Formula, Symmetry, System, Functional, Configurational energy relative to the ordered Cm structure containing 42% unlike pairs [meV/atom]
ClHgI₃In₂Pb, "P1, #1", "Cm ordering, 37% unlike pairs", r²SCAN, 7.715